DFT results

Ir2Pd2CoNi3Si4 (Amm2) by HSE06 (remark: doubtful: it includes the strain energy of another functional's geometry) → ΔE relative to the Fmm2 configuration 6.209 meV atom⁻¹